{"formula": "monoclinic Nb₈Zr", "sg": "C2/m, monoclinic", "xc": "GFN1-xTB (tight binding)", "unit cell volume [Å³]": 356.7, "number of atoms in the cell": 18}